Simulation summary

* aluminum tantalum oxide (AlTa3O6) [P63/mcm, #193]: r²SCAN cell volume (Z = 2) 217.6 Å³, volume per atom 10.88 Å³
* zinc-blende ZnSe [F-43m, #216]: B3LYP cell volume (Z = 4) 193.1 Å³, volume per atom 24.14 Å³
* tantalum niobium oxide (TaNbO5) [P1, #1]: GGA-PBEsol cell volume 267.3 Å³, number of atoms in the cell 21
* Li-Zn compound LiZn13 [Fm-3c, #226]: r²SCAN cell volume 1740 Å³, number of atoms in the cell 112, volume per atom 15.54 Å³
* magnesium lanthanum rhodium germanide (MgLaRhGe2) [I-4m2, #119]: r²SCAN cell volume (10 atoms) 198.0 Å³
* SiO2 [P3121]: GGA-PBE cell volume (Z = 3) 120.8 Å³, volume per atom 13.43 Å³
* tungsten molybdenum oxide (W3MoO12) [I4mm, #107]: CHGNet 0.3.0 (machine-learned potential) cell volume 463.7 Å³, number of formula units Z 2, volume per atom 14.49 Å³
* Ti-Ni compound TiNi5 [C2/m, #12]: GGA-PBEsol cell volume 131.7 Å³, number of atoms in the cell 12